Computed values

formula	space group	system	theory	remark	result
Mg7In2Ga	P3m1	-	DFT (r2SCAN)	-	average volume per atom 23.3 Å^3/atom
amorphous Zr2Al2O7	-	C on O's site, mean over sites, Fermi level at the valence band's top, against graphite and O2 molecules	DFT (r2SCAN)	the same calculation in HSE06 failed its lab check; a learned potential made the glass	ΔHf of the defect, charge state +2 3.88 eV; ΔHf of the defect, charge state +1 5.88 eV; ΔHf of the defect, charge state 0 8.20 eV; ΔHf of the defect, charge state -1 10.82 eV; ΔHf of the defect, charge state -2 13.52 eV